Calculated properties

Calculations on InAlGa2N3As [Pm] with r2SCAN meta-GGA yield a unit-cell volume of 117.2 Å³, a number of atoms in the cell of 8 and a volume per atom of 14.65 Å³.

Calculations on NiSi3 [P21/m] with r2SCAN+rVV10 yield a unit-cell volume (8 atoms) of 111.2 Å³.

With GGA-PBEsol, we obtain for Ca2ZrTiO6 [Fm-3m] a unit-cell volume of 500.9 Å³ and a number of formula units Z of 4.

Calculations on Sc3Si6N11 [P4bm] with GFN1-xTB (tight binding) yield a unit-cell volume (40 atoms) of 485.8 Å³.

With SevenNet-0 (machine-learned potential), we obtain for Sc2PtAl4Pb2 [I4/mmm] a unit-cell volume (18 atoms) of 368.5 Å³ and a volume per atom of 20.47 Å³.

With r2SCAN meta-GGA, we obtain for LiAgAl2Se4 [I-4] a unit-cell volume of 382.4 Å³ and a number of atoms in the cell of 16.

Calculations on Ca2AgO2Cl2 [I4/mmm] with r2SCAN+rVV10 yield a unit-cell volume of 244.3 Å³, a number of atoms in the cell of 14 and a volume per atom of 17.45 Å³.

Calculations on K2Li2ThO4 [C2/m] with r2SCAN meta-GGA yield a unit-cell volume (18 atoms) of 286.9 Å³ and a volume per atom of 15.94 Å³.